According to r2SCAN+U, Li5VO4 (lithium vanadium oxide) [P-1, triclinic] has a cell volume (10 atoms) of 82.40 Å³ and a volume per atom of 8.240 Å³.
According to GGA-PBEsol, Th3CdN (thorium cadmium nitride) [Pm-3m, cubic] has a cell volume of 120.5 Å³ and a number of formula units Z of 1.
According to r2SCAN+U, MgFeGe2O6 [C2/c, monoclinic] has a cell volume of 446.0 Å³ and a number of atoms in the cell of 40.
At the PET-OMat-S (machine-learned potential) level, Li4BN2Cl [P4/mmm, tetragonal] shows a cell volume (8 atoms) of 136.8 Å³.